DFT results

[r2SCAN with HSE06 band edges] KPO3 (P21/c), F on O's site, site 4e at 0.27 0.55 0.03, in the growth that favours it most: formation energy (charge +1, Fermi level at VBM) = -2.57 eV, formation energy (charge 0, Fermi level at VBM) = 2.15 eV, formation energy (charge -1, Fermi level at VBM) = 5.85 eV
[r2SCAN+U] monoclinic U₂(C₂O₄)F₆·2H₂O (C2/c): U a-axis RMS displacement at 298 K = 0.074 Å, b-axis RMS displacement of U at 298 K = 0.082 Å, rms thermal displacement of U atoms parallel to c at 298 K = 0.069 Å, H a-axis RMS displacement at 298 K = 0.201 Å, b-axis RMS displacement of H at 298 K = 0.175 Å, rms thermal displacement of H atoms parallel to c at 298 K = 0.169 Å
[PBEsol] K2HOCl (P21/m), +2% uniaxial strain along [001]: min. optical phonon freq. at Γ (imag. as negative) = 55.85 cm⁻¹, mean clamped-ion dielectric constant = 2.422, orientationally averaged refractive index in the long-wavelength limit = 1.556
[r2SCAN] GaNb2F11 (Ibam): E_above_hull = 69 meV/atom, cohesive energy of the solid = 4.89 eV per atom, theoretical density = 3.30 g/cc
[HSE06] triclinic C₁₂H₁₃CuN₃O₆ (P1̄): calculated bandgap = 2.4 eV
[r2SCAN+rVV10] triclinic NiTl₂As₄Se₈ (P1̄): E_f = -0.2 eV per atom
[r2SCAN] KBaBP2O8 (Cc): K 3p PDOS per atom integrated over occupied states = 6.0, barycentre of the filled part of the K 3p band referenced to the valence band edge Ev = -10.80 eV, Ba 5p PDOS per atom integrated over occupied states = 5.9, barycentre of the filled part of the Ba 5p band referenced to the valence band edge Ev = -10.03 eV, B 2p PDOS per atom integrated over occupied states = 1.1, barycentre of the filled part of the B 2p band referenced to the valence band edge Ev = -6.69 eV
[r2SCAN+rVV10] monoclinic MoCdTe₂ (Pm): theoretical density = 6.17 g/cc, formation energy with respect to competing phases = 101 meV/atom, cohesive energy of the solid = 3.37 eV per atom
[r2SCAN] tetragonal GaInCu₂S₄ (I4̄), (101) face, S-terminated, with In, S and Ga beneath, from the bulk band edges: surface ionization potential (IP) = 5.3 eV
[r2SCAN+U] CrVO4 (C2/m): calculated dE_g^dir/d ln V = 2.70 eV, slope of ln(magnetic moment) vs. ln(volume) = -0.05, bulk modulus = 158 GPa; vs measured: CrVO4 (CrVO4-type, Cmcm): bulk modulus 63 GPa
[r2SCAN] Tm on ZnTe(001): γ_int = -1.71 J/m²
[r2SCAN] tetragonal AuCuTi₂Si₂ (P4̄m2): magnetic moment = 0.0 μ_B/atom